DFT results

crystal & space group & theory & remark & result \\
\hline
BaEr2PdO5 & Immm, #71 & r²SCAN & doubtful & volume of the unit cell (18 atoms) 259.0 Å³ \\
MgPt4PdSb & P4/mmm & TM & - & conventional cell volume 116.3 Å³; number of formula units Z 1 \\
Cu2Te & C2/m & r²SCAN & - & volume of the unit cell 236.9 Å³; number of atoms in the cell 12 \\
hexagonal Gd2O3 & P-3m1 & SevenNet-l3i5 (machine-learned potential) & - & cell volume V (Z = 1) 72.51 Å³ \\
ScIn4F7 & F-43m, #216 & r2SCAN+U & - & unit-cell volume (48 atoms) 1125 Å³ \\
CsPb2F5 & I4/mmm & GGA-PBEsol & - & cell volume V 309.9 Å³; number of atoms in the cell 16 \\
Ti2IrPtNi2Tl2 & P-4m2, #115 & PET-OMat-S (machine-learned potential) & - & unit cell volume 128.8 Å³; number of atoms in the cell 8; volume per atom 16.09 Å³ \\
LuZnNO & P4/mmm, #123 & GGA-PBEsol & - & unit cell volume (Z = 1) 47.05 Å³; volume per atom 11.76 Å³ \\
LaAgAu2 & I4/mmm, #139 & HSE & - & unit-cell volume (Z = 2) 182.8 Å³; volume per atom 22.85 Å³ \\
HfMo2N3 & P-3m1, #164 & PET-OMAD-S (machine-learned potential) & - & unit cell volume 62.19 Å³; number of formula units Z 1 \\
Cs2CdSn3Se8 & P212121, #19 & GGA-PBEsol & - & cell volume V (56 atoms) 1850 Å³ \\
TiGe2O6 & C2/c, #15 & rigid-ion Morse (force field) & - & cell volume V 465.8 Å³; number of atoms in the cell 36; volume per atom 12.94 Å³ \\
TiCuAl2 & Imm2, #44 & GGA-PBE & - & unit cell volume (8 atoms) 120.7 Å³ \\
HfTaWMo & Pmmm, #47 & HSEsol & - & unit cell volume 68.02 Å³; number of atoms in the cell 4 \\
scandium orthoaluminate (ScAlO3) & C2/m, #12 & GGA-PBEsol & - & volume of the conventional unit cell (20 atoms) 224.3 Å³; volume per atom 11.22 Å³ \\
Ca3Al2Ge3 & Cmcm, #63 & LDA & - & unit cell volume (Z = 4) 677.4 Å³ \\
YCuMg5 & P4/mmm, #123 & vdW-DF-C09 & - & cell volume (7 atoms) 157.6 Å³ \\
UTi3Tc4 & Pmmm & r²SCAN & - & volume of the unit cell (8 atoms) 125.7 Å³ \\
Pb2Cd2SSe3 & Pm, #6 & LDA & - & cell volume V 193.5 Å³; number of formula units Z 1 \\
AgAuAl2Te4 & I-4, #82 & r²SCAN & - & unit cell volume 485.4 Å³; number of atoms in the cell 16 \\
LiRh2Sn & Fm-3m & GGA-PBEsol & - & unit cell volume (16 atoms) 228.7 Å³ \\
LaMg6Sn2 & P4/mmm & r²SCAN & - & unit cell volume (Z = 1) 224.3 Å³ \\
antifluorite dimagnesium silicide & - & r²SCAN & - & cell volume V (Z = 4) 254.6 Å³ \\
La3AgGeS7 & P63 & r²SCAN & - & cell volume V 559.8 Å³; number of formula units Z 2 \\